## BaGaSn4 [No. 156]
PBEsol results
conventional cell volume: 166.8 Å³
number of formula units Z: 1

## Y2RhAl3 [No. 194]
r2SCAN results
unit-cell volume (12 atoms): 230.4 Å³

## LiBi3O4At2 [No. 38]
PBEsol results
unit cell volume: 422.8 Å³
number of atoms in the cell: 20
volume per atom: 21.14 Å³

## Cr2P2O7 [No. 12]
r²SCAN+U results
unit cell volume (Z = 2): 258.3 Å³